DFT results

r2SCAN predicts that the (101) surface of DyPtAu intermetallic (Pnma) has a γ_surf of 1.2 J/m2.